At the r2SCAN level, SnHgCu2SeS2Te in Cm shows a mean distance from the Sn site to its 4 nearest neighbours of 2.570 Å.